First-principles data

At the DFT-PBE level, RuRhCo8 (P3m1) (remark: another spin order may be lower) shows a total spin moment per formula unit of 12.89 μB.
According to MGGAC, Mn2RhB2 (Cmmm, No. 65) (remark: another spin order may be lower) has a total spin moment per formula unit of 6.92 μB.
At the DFT-r2SCAN level, BaSrO2 (Fd-3m, No. 227) shows a total spin moment per formula unit of 0.00 μB.
At the DFT-PBE level, BaSr2V2O8 (R-3m, No. 166) shows a total spin moment per formula unit of 0.00 μB.
According to DFT-PBE, Cu5Co4Ni (P4/mmm, No. 123) (remark: another spin order may be lower) has a total spin moment per formula unit of 6.30 μB.
According to r2SCAN+rVV10, Be(SCN)2 (P3m1) has a total spin moment per formula unit of 0.00 μB.
According to DFT-r2SCAN, LiZn2InSe4 (I-4) has a total spin moment per formula unit of 0.00 μB.
At the DFT-r2SCAN level, TaCoNiB2 (I-4m2, No. 119) shows a total spin moment per formula unit of 0.00 μB.
At the r2SCAN+rVV10 level, Pb6YTe7 (R-3, No. 148) shows a total spin moment per formula unit of 0.00 μB.
At the DFT-r2SCAN level, Mg2VIr3 (Cmmm, No. 65) shows a total spin moment per formula unit of 0.00 μB.
At the DFT-r2SCAN level, BaSn2O5 (C2/c, No. 15) shows a total spin moment per formula unit of 0.00 μB.
According to DFT-r2SCAN, CoP (Pnma) has a total spin moment per formula unit of 0.29 μB.
At the DFT-r2SCAN level, LuNi2 Laves phase (Fd-3m) shows a total spin moment per formula unit of 0.00 μB.
According to r2SCAN+rVV10, TiVRe2 (Fm-3m, No. 225) has a total spin moment per formula unit of 0.00 μB.
At the DFT-HSE06 level, Ba4AlNbO8 (Cmmm, No. 65) shows a total spin moment per formula unit of 0.00 μB.
According to DFT-r2SCAN, MnRhP (Pnma) has a total spin moment per formula unit of 3.3 μB.
At the DFT-r2SCAN level, Sr4Ni2O3(AsO4)2 (R-3m, No. 166) shows a total spin moment per formula unit of 0.00 μB.
According to DFT-PBEsol, Pb3B4O6F6 (P1, No. 1) has a total spin moment per formula unit of 0.00 μB.
According to DFT-r2SCAN, wurtz-stannite Ag2CdSiS4 has a total spin moment per formula unit of 0.00 μB.
According to DFT-r2SCAN, ZrPtSi (Pnma, No. 62) has a total spin moment per formula unit of 0.00 μB.
At the TASK level, MnFePt2Ni4 (C222, No. 21) (remark: another spin order may be lower) shows a total spin moment per formula unit of 10.81 μB.
At the DFT-r2SCAN level, LaTa3O9 (Pnma, No. 62) shows a total spin moment per formula unit of 0.00 μB.
According to DFT-r2SCAN, Ti6CuSb2 (P-62m, No. 189) has a total spin moment per formula unit of 0.00 μB.
At the DFT-PBEsol level, FeNb2Ga2 (P4/mbm, No. 127) (remark: another spin order may be lower) shows a total spin moment per formula unit of 1.95 μB.
At the PBE+rVV10L level, FePtCo (Imm2, No. 44) shows a total spin moment per formula unit of 4.88 μB.
At the DFT-r2SCAN level, Zr2TaAl2 (P4/mbm, No. 127) shows a total spin moment per formula unit of 0.00 μB.
At the DFT-r2SCAN level, LaSc2Ni9 (R-3m, No. 166) shows a total spin moment per formula unit of 1.6 μB.
At the PBEsol+SOC level, Fe2Ru9Au (P4/mmm, No. 123) (remark: another spin order may be lower) shows a total spin moment per formula unit of 1.19 μB.
At the DFT-PBE level, Ba3Cu2Te4 (I-42d, No. 122) shows a total spin moment per formula unit of 0.00 μB.
At the PBE+U level, PtFeGe2O6 (Cmmm) shows a total spin moment per formula unit of 0.00 μB.
According to DFT-r2SCAN, Li4(O2)F3 (C2/m) has a total spin moment per formula unit of 0.00 μB.
According to r2SCAN+rVV10, Na2LiInP2 (Ibam, No. 72) has a total spin moment per formula unit of 0.00 μB.